Crystal, Symmetry, Functional, Remark, Result
MgPd2O3, Immm, GGA-PBEsol, -, conventional cell volume 127.0 Å³; number of atoms in the cell 12
CaPbTi2O6, I-42m, SevenNet-l3i5+D3(BJ) (machine-learned potential), -, cell volume 234.8 Å³; number of formula units Z 2; volume per atom 11.74 Å³
ZrCrAl6, P4/mmm, DFT-LDA, -, cell volume V 122.1 Å³; number of atoms in the cell 8
Nb₂SnC MAX phase, -, HSE06+D3, -, volume of the conventional unit cell (Z = 2) 119.9 Å³
HfSnPtS₆, "P3m1, #156", rVV10, -, unit cell volume (9 atoms) 196.6 Å³; volume per atom 21.85 Å³
In4Bi, P-3m1, GGA-PBEsol, "doubtful: differences from other cells or methods may come from unequal k-meshes, smearings or other settings", unit-cell volume 134.7 Å³; number of atoms in the cell 5; volume per atom 26.94 Å³
Mg2(PO4)(OH), Pnma, r²SCAN, -, unit-cell volume (Z = 4) 373.7 Å³
ZnCd₄S₄Se, "P1, #1", Stillinger-Weber (force field), -, cell volume V 243.6 Å³; number of formula units Z 1
MoCo4Pt, F-43m, MACE-MPA-0 (machine-learned potential), -, conventional cell volume (24 atoms) 289.2 Å³
rock-salt ZrN, Fm-3m, r²SCAN, -, volume of the unit cell 96.56 Å³; number of formula units Z 4; volume per atom 12.07 Å³
MgHgZn₂S₄, "Cm, #8", vdW-DF-C09, -, unit cell volume 351.7 Å³; number of formula units Z 2
BeZn₄SSe₄, "R3m, #160", r²SCAN, -, "unit cell volume (hexagonal axes, 30 atoms) 629.6 Å³"
Pb3Zn3PoO6(PO4)2, P321, r²SCAN, -, cell volume V (23 atoms) 323.8 Å³
Hg₈Zn₄Se₆Te₃S₃, "Cm, #8", r²SCAN, -, volume of the conventional unit cell 1327 Å³; number of atoms in the cell 48
Zr₂HgAl, "Cmmm, #65", PET-OMat-S (machine-learned potential), -, unit-cell volume (Z = 2) 164.1 Å³; volume per atom 20.51 Å³
Bi₂RuTiO₆, "R3̄m, #166", GGA-PBEsol, -, "unit-cell volume (hexagonal axes, Z = 3) 372.3 Å³; volume per atom 12.41 Å³"